Boltzmann equation in PET-OMAD (on a structure that the potential relaxed and DFT didn't) gives PbZrO4 [P2/c] (temperature: 300) an average κ_L at 300 K (MLIP, BTE) of 6.70 W/mK, a maximum directional lattice thermal conductivity κ_lat at T = 300 K (BTE with MLIP force constants) of 7.90 W/mK, a phonon thermal conductivity κ_ph in the direction where it is lowest, from the Boltzmann equation with an ML potential at 300 K of 5.10 W/mK, a κ_ph anisotropy ratio (max/min, 300 K, MLFF + BTE) of 1.54, an isotopically pure mean κ_L at 300 K (MLIP, BTE) of 6.70 W/mK and an avg. phonon linewidth/frequency (300 K, BTE, ML potential) of 2.1 %.
Boltzmann equation in PET-MAD, on a structure that the potential relaxed and DFT didn't gives Li2Th3As2O4 [P4/nmm] (temperature: 300) an average κ_L at 300 K (MLIP, BTE) of 6.28 W/mK, a maximum directional lattice thermal conductivity κ_lat at T = 300 K (BTE with MLIP force constants) of 8.25 W/mK, a phonon thermal conductivity κ_ph in the direction where it is lowest, from the Boltzmann equation with an ML potential at 300 K of 2.35 W/mK, a κ_ph anisotropy ratio (max/min, 300 K, MLFF + BTE) of 3.51, an isotopically pure mean κ_L at 300 K (MLIP, BTE) of 6.43 W/mK and an avg. phonon linewidth/frequency (300 K, BTE, ML potential) of 1.4 %.
Boltzmann equation in PET-OMat, on a structure that the potential relaxed and DFT didn't gives Sr3Co(CN)3 [P63/m] (temperature: 300) an average κ_L at 300 K (MLIP, BTE) of 1.33 W/mK, a maximum directional lattice thermal conductivity κ_lat at T = 300 K (BTE with MLIP force constants) of 1.74 W/mK, a phonon thermal conductivity κ_ph in the direction where it is lowest, from the Boltzmann equation with an ML potential at 300 K of 1.12 W/mK, a κ_ph anisotropy ratio (max/min, 300 K, MLFF + BTE) of 1.55, an isotopically pure mean κ_L at 300 K (MLIP, BTE) of 1.34 W/mK and an avg. phonon linewidth/frequency (300 K, BTE, ML potential) of 6.9 %.
Boltzmann equation in PET-OMat (on a structure that the potential relaxed and DFT didn't) gives LiCu2VS4 [P-42m] (temperature: 300) an average κ_L at 300 K (MLIP, BTE) of 3.80 W/mK, a maximum directional lattice thermal conductivity κ_lat at T = 300 K (BTE with MLIP force constants) of 5.40 W/mK, a phonon thermal conductivity κ_ph in the direction where it is lowest, from the Boltzmann equation with an ML potential at 300 K of 0.70 W/mK, a κ_ph anisotropy ratio (max/min, 300 K, MLFF + BTE) of 7.28, an isotopically pure mean κ_L at 300 K (MLIP, BTE) of 3.90 W/mK and an avg. phonon linewidth/frequency (300 K, BTE, ML potential) of 4.3 %.
Boltzmann equation in PET-MAD, on a structure that the potential relaxed and DFT didn't gives Ba4GeTe2 [I-42d] (temperature: 300) an average κ_L at 300 K (MLIP, BTE) of 0.78 W/mK, a maximum directional lattice thermal conductivity κ_lat at T = 300 K (BTE with MLIP force constants) of 0.78 W/mK, a phonon thermal conductivity κ_ph in the direction where it is lowest, from the Boltzmann equation with an ML potential at 300 K of 0.78 W/mK, a κ_ph anisotropy ratio (max/min, 300 K, MLFF + BTE) of 1.00, an isotopically pure mean κ_L at 300 K (MLIP, BTE) of 0.79 W/mK and an avg. phonon linewidth/frequency (300 K, BTE, ML potential) of 2.3 %.
Boltzmann equation in PET-MAD, on a structure that the potential relaxed and DFT didn't gives CsAgO2 [Cmcm] (temperature: 300) an average κ_L at 300 K (MLIP, BTE) of 3.40 W/mK, a maximum directional lattice thermal conductivity κ_lat at T = 300 K (BTE with MLIP force constants) of 8.04 W/mK, a phonon thermal conductivity κ_ph in the direction where it is lowest, from the Boltzmann equation with an ML potential at 300 K of 0.82 W/mK, a κ_ph anisotropy ratio (max/min, 300 K, MLFF + BTE) of 9.79, an isotopically pure mean κ_L at 300 K (MLIP, BTE) of 3.43 W/mK and an avg. phonon linewidth/frequency (300 K, BTE, ML potential) of 3.5 %.
Boltzmann equation in PET-MAD (on a structure that the potential relaxed and DFT didn't) predicts that Au2ScInS4 [P2/m] (temperature: 300) has an average κ_L at 300 K (MLIP, BTE) of 7.00 W/mK, a maximum directional lattice thermal conductivity κ_lat at T = 300 K (BTE with MLIP force constants) of 11.40 W/mK, a phonon thermal conductivity κ_ph in the direction where it is lowest, from the Boltzmann equation with an ML potential at 300 K of 4.20 W/mK, a κ_ph anisotropy ratio (max/min, 300 K, MLFF + BTE) of 2.70, an isotopically pure mean κ_L at 300 K (MLIP, BTE) of 7.00 W/mK and an avg. phonon linewidth/frequency (300 K, BTE, ML potential) of 2.0 %.
Boltzmann equation in PET-MAD, on a structure that the potential relaxed and DFT didn't gives AgGaSnSe4 [I-4] (temperature: 300) an average κ_L at 300 K (MLIP, BTE) of 2.54 W/mK, a maximum directional lattice thermal conductivity κ_lat at T = 300 K (BTE with MLIP force constants) of 2.87 W/mK, a phonon thermal conductivity κ_ph in the direction where it is lowest, from the Boltzmann equation with an ML potential at 300 K of 2.37 W/mK, a κ_ph anisotropy ratio (max/min, 300 K, MLFF + BTE) of 1.21, an isotopically pure mean κ_L at 300 K (MLIP, BTE) of 2.56 W/mK and an avg. phonon linewidth/frequency (300 K, BTE, ML potential) of 2.0 %.
Boltzmann equation in PET-MAD, on a structure that the potential relaxed and DFT didn't gives ScSbO4 [P2/c] (temperature: 300) an average κ_L at 300 K (MLIP, BTE) of 14.89 W/mK, a maximum directional lattice thermal conductivity κ_lat at T = 300 K (BTE with MLIP force constants) of 17.34 W/mK, a phonon thermal conductivity κ_ph in the direction where it is lowest, from the Boltzmann equation with an ML potential at 300 K of 13.24 W/mK, a κ_ph anisotropy ratio (max/min, 300 K, MLFF + BTE) of 1.31, an isotopically pure mean κ_L at 300 K (MLIP, BTE) of 14.94 W/mK and an avg. phonon linewidth/frequency (300 K, BTE, ML potential) of 1.1 %.
Boltzmann equation in PET-MAD, on a structure that the potential relaxed and DFT didn't predicts that lithium metathiogermanate (Li2GeS3) [Cmc21] (temperature: 300) has an average κ_L at 300 K (MLIP, BTE) of 5.70 W/mK, a maximum directional lattice thermal conductivity κ_lat at T = 300 K (BTE with MLIP force constants) of 7.09 W/mK, a phonon thermal conductivity κ_ph in the direction where it is lowest, from the Boltzmann equation with an ML potential at 300 K of 4.37 W/mK, a κ_ph anisotropy ratio (max/min, 300 K, MLFF + BTE) of 1.62, an isotopically pure mean κ_L at 300 K (MLIP, BTE) of 5.81 W/mK and an avg. phonon linewidth/frequency (300 K, BTE, ML potential) of 1.5 %.
Boltzmann equation in PET-MAD (on a structure that the potential relaxed and DFT didn't) predicts that InPS4 [I-4] (temperature: 300) has an average κ_L at 300 K (MLIP, BTE) of 3.40 W/mK, a maximum directional lattice thermal conductivity κ_lat at T = 300 K (BTE with MLIP force constants) of 3.70 W/mK, a phonon thermal conductivity κ_ph in the direction where it is lowest, from the Boltzmann equation with an ML potential at 300 K of 3.20 W/mK, a κ_ph anisotropy ratio (max/min, 300 K, MLFF + BTE) of 1.15, an isotopically pure mean κ_L at 300 K (MLIP, BTE) of 3.40 W/mK and an avg. phonon linewidth/frequency (300 K, BTE, ML potential) of 1.4 %.
Boltzmann equation in PET-OMat, on a structure that the potential relaxed and DFT didn't predicts that Sm2ONBr [P-3m1] (temperature: 300) has an average κ_L at 300 K (MLIP, BTE) of 6.08 W/mK, a maximum directional lattice thermal conductivity κ_lat at T = 300 K (BTE with MLIP force constants) of 8.30 W/mK, a phonon thermal conductivity κ_ph in the direction where it is lowest, from the Boltzmann equation with an ML potential at 300 K of 1.63 W/mK, a κ_ph anisotropy ratio (max/min, 300 K, MLFF + BTE) of 5.09, an isotopically pure mean κ_L at 300 K (MLIP, BTE) of 6.31 W/mK and an avg. phonon linewidth/frequency (300 K, BTE, ML potential) of 1.5 %.
Boltzmann equation in PET-OMat, on a structure that the potential relaxed and DFT didn't gives Rb4UO5 [I4] (temperature: 300) an average κ_L at 300 K (MLIP, BTE) of 1.65 W/mK, a maximum directional lattice thermal conductivity κ_lat at T = 300 K (BTE with MLIP force constants) of 1.77 W/mK, a phonon thermal conductivity κ_ph in the direction where it is lowest, from the Boltzmann equation with an ML potential at 300 K of 1.41 W/mK, a κ_ph anisotropy ratio (max/min, 300 K, MLFF + BTE) of 1.25, an isotopically pure mean κ_L at 300 K (MLIP, BTE) of 1.65 W/mK and an avg. phonon linewidth/frequency (300 K, BTE, ML potential) of 5.4 %.
Boltzmann equation in PET-MAD, on a structure that the potential relaxed and DFT didn't predicts that KBiO2 [C2/c] (temperature: 300) has an average κ_L at 300 K (MLIP, BTE) of 1.96 W/mK, a maximum directional lattice thermal conductivity κ_lat at T = 300 K (BTE with MLIP force constants) of 3.20 W/mK, a phonon thermal conductivity κ_ph in the direction where it is lowest, from the Boltzmann equation with an ML potential at 300 K of 1.06 W/mK, a κ_ph anisotropy ratio (max/min, 300 K, MLFF + BTE) of 3.01, an isotopically pure mean κ_L at 300 K (MLIP, BTE) of 1.96 W/mK and an avg. phonon linewidth/frequency (300 K, BTE, ML potential) of 5.0 %.
Boltzmann equation in PET-MAD, on a structure that the potential relaxed and DFT didn't predicts that Cs2Cu2SnS4 [C2] (temperature: 300) has an average κ_L at 300 K (MLIP, BTE) of 0.41 W/mK, a maximum directional lattice thermal conductivity κ_lat at T = 300 K (BTE with MLIP force constants) of 0.63 W/mK, a phonon thermal conductivity κ_ph in the direction where it is lowest, from the Boltzmann equation with an ML potential at 300 K of 0.25 W/mK, a κ_ph anisotropy ratio (max/min, 300 K, MLFF + BTE) of 2.49, an isotopically pure mean κ_L at 300 K (MLIP, BTE) of 0.42 W/mK and an avg. phonon linewidth/frequency (300 K, BTE, ML potential) of 6.2 %.
Boltzmann equation in PET-MAD, on a structure that the potential relaxed and DFT didn't gives IrSbAs [P21/c] (temperature: 300) an average κ_L at 300 K (MLIP, BTE) of 20.14 W/mK, a maximum directional lattice thermal conductivity κ_lat at T = 300 K (BTE with MLIP force constants) of 21.55 W/mK, a phonon thermal conductivity κ_ph in the direction where it is lowest, from the Boltzmann equation with an ML potential at 300 K of 18.52 W/mK, a κ_ph anisotropy ratio (max/min, 300 K, MLFF + BTE) of 1.16, an isotopically pure mean κ_L at 300 K (MLIP, BTE) of 20.30 W/mK and an avg. phonon linewidth/frequency (300 K, BTE, ML potential) of 0.3 %.
Boltzmann equation in PET-MAD, on a structure that the potential relaxed and DFT didn't predicts that La2NBrCl2 [C2/m] (temperature: 300) has an average κ_L at 300 K (MLIP, BTE) of 1.08 W/mK, a maximum directional lattice thermal conductivity κ_lat at T = 300 K (BTE with MLIP force constants) of 1.97 W/mK, a phonon thermal conductivity κ_ph in the direction where it is lowest, from the Boltzmann equation with an ML potential at 300 K of 0.58 W/mK, a κ_ph anisotropy ratio (max/min, 300 K, MLFF + BTE) of 3.39, an isotopically pure mean κ_L at 300 K (MLIP, BTE) of 1.10 W/mK and an avg. phonon linewidth/frequency (300 K, BTE, ML potential) of 6.2 %.
Boltzmann equation in PET-MAD, on a structure that the potential relaxed and DFT didn't gives CsYZnTe3 [R3m] (temperature: 300) an average κ_L at 300 K (MLIP, BTE) of 2.04 W/mK, a maximum directional lattice thermal conductivity κ_lat at T = 300 K (BTE with MLIP force constants) of 2.35 W/mK, a phonon thermal conductivity κ_ph in the direction where it is lowest, from the Boltzmann equation with an ML potential at 300 K of 1.42 W/mK, a κ_ph anisotropy ratio (max/min, 300 K, MLFF + BTE) of 1.66, an isotopically pure mean κ_L at 300 K (MLIP, BTE) of 2.06 W/mK and an avg. phonon linewidth/frequency (300 K, BTE, ML potential) of 1.7 %.